First-principles data

Crystal & Symmetry & Functional & Remark & Result \\
\hline
tetragonal NbNI & No. 129 & r2SCAN+D4 & - & max. atomic moment 0.24 μ_B; μ$_{0M}$ 0.00 T; Fermi-level spin polarization magnitude 0.0 %; energy of the lowest non-ferromagnetic order relative to the ferromagnetic state -1 meV per magnetic atom \\
tetragonal PrMn$_2$Si$_2$ & No. 139 & DFT-r2SCAN & 4f moments left out & max. atomic moment 3.46 μ_B; μ$_{0M}$ 0.00 T; Fermi-level spin polarization magnitude 0.0 %; energy of the lowest non-ferromagnetic order relative to the ferromagnetic state -89 meV per magnetic atom \\
hexagonal manganese monoselenide & No. 187 & DFT-PBE & - & max. atomic moment 3.98 μ_B; μ$_{0M}$ 0.00 T; Fermi-level spin polarization magnitude 0.0 %; energy of the lowest non-ferromagnetic order relative to the ferromagnetic state -232 meV per magnetic atom \\
monoclinic KMnCrS$_4$ & No. 11 & DFT-PBE & - & max. atomic moment 2.78 μ_B; μ$_{0M}$ 0.22 T; energy of the lowest non-ferromagnetic order relative to the ferromagnetic state -16 meV per magnetic atom \\
triclinic Ba$_3$AgFeS$_5$ & No. 2 & r2SCAN+rVV10 & - & max. atomic moment 3.52 μ_B; μ$_{0M}$ 0.00 T; energy of the lowest non-ferromagnetic order relative to the ferromagnetic state -32 meV per magnetic atom \\
orthorhombic Lu$_7$Ni$_2$Te$_2$ & No. 44 & DFT-r2SCAN & - & max. atomic moment 0.03 μ_B; μ$_{0M}$ 0.02 T; Fermi-level spin polarization magnitude 6 %; energy of the lowest non-ferromagnetic order relative to the ferromagnetic state 0.0 meV per magnetic atom \\
VWO4 & I41md & r2SCAN+U & - & max. atomic moment 1.60 μ_B; μ$_{0M}$ 0.53 T; Fermi-level spin polarization magnitude 100 %; energy of the lowest non-ferromagnetic order relative to the ferromagnetic state 36.3 meV per magnetic atom \\
orthorhombic cobalt(II) tantalate & No. 70 & r2SCAN+U & - & max. atomic moment 2.60 μ_B; μ$_{0M}$ 0.00 T; energy of the lowest non-ferromagnetic order relative to the ferromagnetic state -1 meV per magnetic atom \\
tetragonal Sc$_2$MnGa$_8$ & No. 123 & DFT-r2SCAN & - & max. atomic moment 2.88 μ_B; μ$_{0M}$ 0.00 T; Fermi-level spin polarization magnitude 0.0 %; energy of the lowest non-ferromagnetic order relative to the ferromagnetic state -17 meV per magnetic atom \\
orthorhombic NaVF$_3$ & No. 43 & r2SCAN+rVV10 & - & max. atomic moment 2.25 μ_B; μ$_{0M}$ 0.00 T; energy of the lowest non-ferromagnetic order relative to the ferromagnetic state -37 meV per magnetic atom \\
hexagonal UTaB$_4$ & No. 191 & DFT-r2SCAN & the magnetic order is undecided & max. atomic moment 0.95 μ_B; μ$_{0M}$ 0.00 T; Fermi-level spin polarization magnitude 0.0 %; energy of the lowest non-ferromagnetic order relative to the ferromagnetic state -2 meV per magnetic atom \\
orthorhombic CrFeCoB$_4$ & No. 44 & DFT-PBE & - & max. atomic moment 0.89 μ_B; μ$_{0M}$ 0.15 T; Fermi-level spin polarization magnitude 24 %; energy of the lowest non-ferromagnetic order relative to the ferromagnetic state 3.8 meV per magnetic atom \\